cubic PdCu<sub>3</sub> (100)/triclinic HZO (001) [baddeleyite (001)] stack | r2SCAN+rVV10 | shortest distance across 1.94 Å | interface dipole 0.480 eV
I4/mmm Pt2Si(112) on Cc Cu2SiSe3(010) | r2SCAN+rVV10 | shortest distance across 2.35 Å | interface dipole 0.631 eV
MAX-phase Ti<sub>2</sub>GaN (0001)/pyrochlore lanthanum zirconate (110) stack | r2SCAN+rVV10 | shortest distance across 2.00 Å | interface dipole 2.58 eV
hexagonal cobalt (0001)/cubic cadmium selenide (110) stack | r2SCAN+rVV10 | shortest distance across 2.41 Å | interface dipole 0.617 eV